formula & symmetry & functional & result \\
\hline
Ti$_2$VAl & Fm-3m & DFT (r2SCAN) & 3d-projected local density of states at the Fermi level per eV per titanium atom 0.57; 3d-projected local density of states at the Fermi level per eV per vanadium atom 0.65; 3p-projected local density of states at the Fermi level per eV per aluminum atom 0.082 \\
Mg$_2$Pt$_9$Cu & P4/mmm & DFT (r2SCAN) & 5d-projected local density of states at the Fermi level per eV per platinum atom 0.88; 3d-projected local density of states at the Fermi level per eV per copper atom 0.28 \\
Ca$_4$NiSn$_8$ & Pmm2 & DFT (r2SCAN) & 3d-projected local density of states at the Fermi level per eV per calcium atom 0.39; 3d-projected local density of states at the Fermi level per eV per nickel atom 0.43; 5s-projected local density of states at the Fermi level per eV per tin atom 0.064; 5p-projected local density of states at the Fermi level per eV per tin atom 0.45 \\
Sc$_8$Pd$_2$Pt & C2/m & DFT (r2SCAN) & 3d-projected local density of states at the Fermi level per eV per scandium atom 0.69; 4d-projected local density of states at the Fermi level per eV per palladium atom 0.11; 5d-projected local density of states at the Fermi level per eV per platinum atom 0.090 \\
NaPb$_2$MnCl$_8$ & P2/m & r2SCAN+U+rVV10 & 6s-projected local density of states at the Fermi level per eV per lead atom 0.14; 6p-projected local density of states at the Fermi level per eV per lead atom 0.019; 3d-projected local density of states at the Fermi level per eV per manganese atom 0.42; 3p-projected local density of states at the Fermi level per eV per chlorine atom 0.20 \\
MnRh$_2$Zn$_6$ & C2/m & DFT (r2SCAN) & 3d-projected local density of states at the Fermi level per eV per manganese atom 0.27; 4d-projected local density of states at the Fermi level per eV per rhodium atom 0.40; 3d-projected local density of states at the Fermi level per eV per zinc atom 0.007 \\
TiV$_3$N$_4$ & Pm-3m & DFT (r2SCAN) & 3d-projected local density of states at the Fermi level per eV per titanium atom 0.15; 3d-projected local density of states at the Fermi level per eV per vanadium atom 1.05; 2p-projected local density of states at the Fermi level per eV per nitrogen atom 0.14 \\
ZrPSe & Immm & DFT (r2SCAN) & 4d-projected local density of states at the Fermi level per eV per zirconium atom 0.18; 3p-projected local density of states at the Fermi level per eV per phosphorus atom 0.12; 4p-projected local density of states at the Fermi level per eV per selenium atom 0.058 \\
CrCo$_4$Ni & P4/mmm & DFT (r2SCAN) & 3d-projected local density of states at the Fermi level per eV per chromium atom 1.32; 3d-projected local density of states at the Fermi level per eV per cobalt atom 0.73; 3d-projected local density of states at the Fermi level per eV per nickel atom 0.64 \\
Sr$_3$Pt$_2$Ge$_2$ & Immm & DFT (r2SCAN) & 4d-projected local density of states at the Fermi level per eV per strontium atom 0.59; 5d-projected local density of states at the Fermi level per eV per platinum atom 0.23; 4s-projected local density of states at the Fermi level per eV per germanium atom 0.026; 4p-projected local density of states at the Fermi level per eV per germanium atom 0.77 \\
TiCrPt$_6$ & P4/mmm & DFT (r2SCAN) & 3d-projected local density of states at the Fermi level per eV per titanium atom 0.26; 3d-projected local density of states at the Fermi level per eV per chromium atom 1.14; 5d-projected local density of states at the Fermi level per eV per platinum atom 0.80 \\
LaMgSiH & P4/nmm & DFT (r2SCAN) & 5d-projected local density of states at the Fermi level per eV per lanthanum atom 0.042; 4f-projected local density of states at the Fermi level per eV per lanthanum atom 0.012; 3p-projected local density of states at the Fermi level per eV per silicon atom 0.040; 1s-projected local density of states at the Fermi level per eV per hydrogen atom 0.008 \\
Sc$_2$Ag$_2$In & P4/mbm & DFT (r2SCAN) & 3d-projected local density of states at the Fermi level per eV per scandium atom 1.02; 4d-projected local density of states at the Fermi level per eV per silver atom 0.049; 5s-projected local density of states at the Fermi level per eV per indium atom 0.027; 5p-projected local density of states at the Fermi level per eV per indium atom 0.36 \\
ScZn$_2$Ge$_2$ & Cmcm & DFT (r2SCAN) & 3d-projected local density of states at the Fermi level per eV per scandium atom 0.44; 3d-projected local density of states at the Fermi level per eV per zinc atom 0.005; 4s-projected local density of states at the Fermi level per eV per germanium atom 0.029; 4p-projected local density of states at the Fermi level per eV per germanium atom 0.23 \\
Y6MgZn5 & Immm & DFT (r2SCAN) & 4d-projected local density of states at the Fermi level per eV per yttrium atom 1.34; 3d-projected local density of states at the Fermi level per eV per zinc atom 0.021 \\
TaNi$_5$Pt$_6$ & Cmmm & DFT (r2SCAN) & 5d-projected local density of states at the Fermi level per eV per tantalum atom 0.26; 3d-projected local density of states at the Fermi level per eV per nickel atom 1.09; 5d-projected local density of states at the Fermi level per eV per platinum atom 0.46 \\
Sc$_3$HfP$_4$ & Cmmm & DFT (r2SCAN) & 3d-projected local density of states at the Fermi level per eV per scandium atom 0.27; 5d-projected local density of states at the Fermi level per eV per hafnium atom 0.38; 3p-projected local density of states at the Fermi level per eV per phosphorus atom 0.073 \\
ordered Hf$_{0.75}$Ti$_{0.25}$P & P3m1 & DFT (r2SCAN) & 5d-projected local density of states at the Fermi level per eV per hafnium atom 0.43; 3d-projected local density of states at the Fermi level per eV per titanium atom 0.79; 3p-projected local density of states at the Fermi level per eV per phosphorus atom 0.048 \\
La$_8$MgZn$_2$ & C2/m & DFT (r2SCAN) & 5d-projected local density of states at the Fermi level per eV per lanthanum atom 0.99; 4f-projected local density of states at the Fermi level per eV per lanthanum atom 0.11; 3d-projected local density of states at the Fermi level per eV per zinc atom 0.013 \\
BaY$_5$Zn$_6$ & Cmmm & DFT (r2SCAN) & 5d-projected local density of states at the Fermi level per eV per barium atom 0.82; 4d-projected local density of states at the Fermi level per eV per yttrium atom 1.06; 3d-projected local density of states at the Fermi level per eV per zinc atom 0.013 \\
NiIr$_4$ZnGa$_2$ & P4/mmm & DFT (r2SCAN) & 3d-projected local density of states at the Fermi level per eV per nickel atom 0.99; 5d-projected local density of states at the Fermi level per eV per iridium atom 0.40; 3d-projected local density of states at the Fermi level per eV per zinc atom 0.011; 4s-projected local density of states at the Fermi level per eV per gallium atom 0.016; 4p-projected local density of states at the Fermi level per eV per gallium atom 0.094 \\
Ca$_2$Zn$_7$In & P-4m2 & DFT (r2SCAN) & 3d-projected local density of states at the Fermi level per eV per calcium atom 0.61; 3d-projected local density of states at the Fermi level per eV per zinc atom 0.008; 5s-projected local density of states at the Fermi level per eV per indium atom 0.045; 5p-projected local density of states at the Fermi level per eV per indium atom 0.53 \\
CaPd$_3$PtB & P6/mmm & DFT (r2SCAN) & 3d-projected local density of states at the Fermi level per eV per calcium atom 0.15; 4d-projected local density of states at the Fermi level per eV per palladium atom 0.15; 5d-projected local density of states at the Fermi level per eV per platinum atom 0.43; 2p-projected local density of states at the Fermi level per eV per boron atom 0.28 \\
AgNpI$_6$ & C2/m & r2SCAN+rVV10 & 4d-projected local density of states at the Fermi level per eV per silver atom 0.25; 6d-projected local density of states at the Fermi level per eV per neptunium atom 0.010; 5f-projected local density of states at the Fermi level per eV per neptunium atom 0.20; 5p-projected local density of states at the Fermi level per eV per iodine atom 0.25 \\
IrCuZn & C2/m & DFT (r2SCAN) & 5d-projected local density of states at the Fermi level per eV per iridium atom 0.67; 3d-projected local density of states at the Fermi level per eV per copper atom 0.11; 3d-projected local density of states at the Fermi level per eV per zinc atom 0.012 \\
Mg$_3$Ag$_3$Au$_2$ & Pmmm & DFT (r2SCAN) & 4d-projected local density of states at the Fermi level per eV per silver atom 0.032; 5d-projected local density of states at the Fermi level per eV per gold atom 0.047 \\
VCrC & Fdd2 & DFT (r2SCAN) & 3d-projected local density of states at the Fermi level per eV per vanadium atom 0.74; 3d-projected local density of states at the Fermi level per eV per chromium atom 0.87; 2p-projected local density of states at the Fermi level per eV per carbon atom 0.066 \\
Ca$_2$Pt$_5$InAl$_2$ & P4/mbm & DFT (r2SCAN) & 3d-projected local density of states at the Fermi level per eV per calcium atom 0.23; 5d-projected local density of states at the Fermi level per eV per platinum atom 0.22; 5s-projected local density of states at the Fermi level per eV per indium atom 0.088; 5p-projected local density of states at the Fermi level per eV per indium atom 0.30; 3p-projected local density of states at the Fermi level per eV per aluminum atom 0.24 \\
PdPtBi$_4$ & P2$_1$/c & r2SCAN+rVV10 & 4d-projected local density of states at the Fermi level per eV per palladium atom 0.12; 5d-projected local density of states at the Fermi level per eV per platinum atom 0.14; 6s-projected local density of states at the Fermi level per eV per bismuth atom 0.031; 6p-projected local density of states at the Fermi level per eV per bismuth atom 0.36 \\
Ca$_2$Pt$_3$Al & R-3m & DFT (r2SCAN) & 3d-projected local density of states at the Fermi level per eV per calcium atom 0.24; 5d-projected local density of states at the Fermi level per eV per platinum atom 0.22; 3p-projected local density of states at the Fermi level per eV per aluminum atom 0.43 \\
Sr$_2$CaIn$_2$Bi$_4$ & C2/m & r2SCAN+rVV10 & 4d-projected local density of states at the Fermi level per eV per strontium atom 0.14; 3d-projected local density of states at the Fermi level per eV per calcium atom 0.13; 5s-projected local density of states at the Fermi level per eV per indium atom 0.21; 5p-projected local density of states at the Fermi level per eV per indium atom 0.11; 6s-projected local density of states at the Fermi level per eV per bismuth atom 0.024; 6p-projected local density of states at the Fermi level per eV per bismuth atom 0.24 \\
CaSc$_2$Ga$_9$ & P4/mmm & DFT (r2SCAN) & 3d-projected local density of states at the Fermi level per eV per calcium atom 0.37; 3d-projected local density of states at the Fermi level per eV per scandium atom 0.61; 4s-projected local density of states at the Fermi level per eV per gallium atom 0.11; 4p-projected local density of states at the Fermi level per eV per gallium atom 0.26 \\